Computed values

Ta$_{2}$NbAu (Cmmm) was studied in r2SCAN, where its real part of the dielectric function at 633 nm equals -12 and its imaginary part of the dielectric constant at a wavelength of 633 nm equals 23. Ag5GaTe6 (C2/m) was studied in r2SCAN+rVV10, where its real part of the dielectric function at 633 nm equals -2.6 and its imaginary part of the dielectric constant at a wavelength of 633 nm equals 6.9. NiRhP (P-62m) was studied in r2SCAN, where its real part of the dielectric function at 633 nm equals 1.8 and its imaginary part of the dielectric constant at a wavelength of 633 nm equals 24. TaPd6Sn (P4/mmm) was studied in r2SCAN, where its real part of the dielectric function at 633 nm equals 2.0 and its imaginary part of the dielectric constant at a wavelength of 633 nm equals 32. Within r2SCAN+rVV10, In$_{2}$SnBi$_{3}$ (P2$_{1}$/m) is found to have a real part of the dielectric function at 633 nm of -35 and an imaginary part of the dielectric constant at a wavelength of 633 nm of 23. Within r2SCAN, NbRuRhPt (Pmmm) is found to have a real part of the dielectric function at 633 nm of 5.3 and an imaginary part of the dielectric constant at a wavelength of 633 nm of 53. Sc$_{6}$GeSe$_{3}$S$_{2}$ (C2/m) was studied in r2SCAN, where its real part of the dielectric function at 633 nm equals 3.0 and its imaginary part of the dielectric constant at a wavelength of 633 nm equals 5.4. Within r2SCAN+rVV10, La6SbTe3S2 (C2/m) is found to have a real part of the dielectric function at 633 nm of 2.9 and an imaginary part of the dielectric constant at a wavelength of 633 nm of 2.6.